DFT results

HSE06 hybrid DFT gives KAl23O34 [Amm2] a unit cell volume (Z = 2) of 1232 Å³ and a volume per atom of 10.62 Å³.
GFN1-xTB (tight binding) predicts that CSi3 [P-6m2] has a unit cell volume (8 atoms) of 130.8 Å³.